When CsRbH$_2$Br$_4$ (No. 97) is calculated with DFT-PBEsol, the cell volume V is 509.8 Å³ and the number of formula units Z is 2.

We ran DFT-r2SCAN on Cu$_3$FePdO$_8$ (No. 8) and found that its cell volume V is 281.6 Å³ and its number of formula units Z is 2.